Crystal	Space group	Functional	Result
CrFePt2	I-4m2, #119	HSE06 hybrid DFT	volume of the conventional unit cell 116.6 Å³; number of formula units Z 2
RbGa4O(OH)3F8	Cm, #8	r2SCAN meta-GGA	unit-cell volume (40 atoms) 525.2 Å³
rock-salt sodium bromide	Fm-3m, #225	WC	unit cell volume 211.5 Å³; number of atoms in the cell 8
MnFeCo6	Pmmm, #47	MEAM (force field)	unit cell volume 90.02 Å³; number of atoms in the cell 8; volume per atom 11.25 Å³
ordered Rb0.5K0.5AuSe0.5S0.5	Amm2, #38	PBE0	unit-cell volume (12 atoms) 380.6 Å³; volume per atom 31.72 Å³
Ag2CdGeSe4	Aem2, #39	PET-OMat-S (machine-learned potential)	cell volume V 877.0 Å³; number of formula units Z 4
PbSnSeTe	P4/mmm	vdW-DF2	volume of the conventional unit cell 143.7 Å³; number of formula units Z 1
MnPdGa4	P42/mmc	r2SCAN meta-GGA	cell volume (Z = 2) 195.5 Å³; volume per atom 16.29 Å³
SiO(SeO3)	Pnma	r2SCAN+rVV10	cell volume 351.8 Å³; number of formula units Z 4
Mg3V2O8 (magnesium orthovanadate)	Cmce, #64	r2SCAN+rVV10	conventional cell volume (52 atoms) 566.4 Å³; volume per atom 10.89 Å³
BaCu2O2	I4_1/amd, #141	r2SCAN meta-GGA	unit cell volume 329.8 Å³; number of atoms in the cell 20
Ag4SeF2	I4/mmm	r2SCAN meta-GGA	volume of the conventional unit cell 290.1 Å³; number of formula units Z 2
HfZrSi2O8	I-4, #82	r2SCAN meta-GGA	cell volume V 234.7 Å³; number of formula units Z 2
Ta2Fe3Cu	P6_3/mmc, #194	r2SCAN meta-GGA	conventional cell volume 159.4 Å³; number of atoms in the cell 12; volume per atom 13.28 Å³
Li2BaAsP	Fmm2, #42	PET-OMAD-S (machine-learned potential)	volume of the conventional unit cell (20 atoms) 407.6 Å³
Mg4TlSb3	P4/mmm, #123	r2SCAN meta-GGA	unit-cell volume (8 atoms) 238.2 Å³
L12 Fe3Ga	-	HSEsol	volume of the conventional unit cell 48.93 Å³; number of formula units Z 1
SmPt2Si2	I4/mmm, #139	DFT (PBE)	unit-cell volume (10 atoms) 177.2 Å³
Sr2CaCu4O8	Cmmm	r2SCAN meta-GGA	conventional cell volume (30 atoms) 376.5 Å³
La5C2I9	P-1, #2	r2SCAN+rVV10	conventional cell volume (Z = 2) 1214 Å³
FrEuZnTe3	Cmcm, #63	r2SCAN+rVV10	unit cell volume (24 atoms) 904.6 Å³; volume per atom 37.69 Å³
Rb4MgCr3Cl12	Im-3, #204	r2SCAN+rVV10	unit cell volume 978.0 Å³; number of formula units Z 2
wurtzite SiGe	P63mc	DFT (PBEsol)	cell volume (4 atoms) 85.70 Å³
Rh3Ni	P6_3/mmc, #194	DFT (PBEsol)	volume of the unit cell (8 atoms) 103.3 Å³
Pb2PdCl6	P2_1/c, #14	r2SCAN meta-GGA	cell volume V 469.4 Å³; number of formula units Z 2
Sn2P2Se6 (tin selenohypodiphosphate)	P2_1/c, #14	vdW-DF-cx	volume of the conventional unit cell (Z = 2) 493.8 Å³; volume per atom 24.69 Å³
CaCu4As2	R-3m	HSE06 hybrid DFT	unit cell volume (hexagonal axes) 341.4 Å³; number of formula units Z 3
Ni2AlSi	P2_1, #4	r2SCAN meta-GGA	conventional cell volume 91.68 Å³; number of atoms in the cell 8; volume per atom 11.46 Å³
BaYLiSe3	P2_1/m, #11	DFT (PBEsol)	volume of the conventional unit cell (Z = 2) 321.1 Å³
MgMn4Ge3	Pnma, #62	r2SCAN meta-GGA	unit cell volume 512.0 Å³; number of formula units Z 4
CaY2Al9	R-3m	DFT-LDA	unit-cell volume (hexagonal axes) 687.0 Å³; number of atoms in the cell 36
AlBN2	P3m1, #156	rev-vdW-DF2	volume of the conventional unit cell (Z = 3) 98.23 Å³